DFT results

Cd2Os(CN)6 [P-31m]; r²SCAN; elastic constant (C11) 83.6 GPa; elastic constant (C12) 48.6 GPa; elastic constant (C13) 58.2 GPa; elastic constant (C33) 93.2 GPa; elastic constant (C44) 35.2 GPa; elastic constant (C15) -6.7 GPa
Cd₄KP₃ [R3̄m]; r²SCAN; elastic constant (C11) 99.3 GPa; elastic constant (C12) 39.2 GPa; elastic constant (C13) 21.5 GPa; elastic constant (C33) 57.5 GPa; elastic constant (C44) 21.0 GPa; elastic constant (C14) 2.0 GPa
AgCu₂Mg [Pmmn]; r²SCAN; elastic constant (C11) 187 GPa; elastic constant (C12) 60.9 GPa; elastic constant (C13) 64.6 GPa; elastic constant (C22) 151 GPa; elastic constant (C23) 84.3 GPa; elastic constant (C33) 153 GPa
Ca₃Pt₇Si₄ [C2/m]; r²SCAN; elastic constant (C11) 214 GPa; elastic constant (C12) 101 GPa; elastic constant (C13) 103 GPa; elastic constant (C22) 190 GPa; elastic constant (C23) 105 GPa; elastic constant (C33) 223 GPa
Bi₄LaScY₂ [P2/m]; r²SCAN+rVV10; elastic constant (C11) 102 GPa; elastic constant (C12) 30.5 GPa; elastic constant (C13) 43.6 GPa; elastic constant (C22) 102 GPa; elastic constant (C23) 43.8 GPa; elastic constant (C33) 89.0 GPa
Sc2CO [C2/c]; r²SCAN; elastic constant (C11) 371 GPa; elastic constant (C12) 74.4 GPa; elastic constant (C13) 92.2 GPa; elastic constant (C22) 374 GPa; elastic constant (C23) 93.0 GPa; elastic constant (C33) 312 GPa
Ag₃AuCa₂ [Cm]; r²SCAN; elastic constant (C46) 3.2 GPa
C₆H₄Ag₂N₄ [P2₁/c]; r²SCAN+rVV10; elastic constant (C11) 312 GPa; elastic constant (C12) 55.1 GPa; elastic constant (C13) 54.0 GPa; elastic constant (C22) 27.9 GPa; elastic constant (C23) 21.5 GPa; elastic constant (C33) 33.9 GPa
C₆FeKLi₃O₁₂ [C2/c]; r²SCAN+U; elastic constant (C46) 0.4 GPa
B₂BaO₆Sr₂ [C2/m]; r²SCAN; elastic constant (C46) 12.4 GPa
NdYbSe3 [Cmcm]; r²SCAN+rVV10; elastic constant (C44) 22.2 GPa; elastic constant (C55) 27.9 GPa; elastic constant (C66) 30.1 GPa
C14H20CuN4O12Zn [P-1]; r²SCAN+rVV10; elastic constant (C11) 25.9 GPa; elastic constant (C12) 20.8 GPa; elastic constant (C13) 21.1 GPa; elastic constant (C22) 68.4 GPa; elastic constant (C23) 11.4 GPa; elastic constant (C33) 45.6 GPa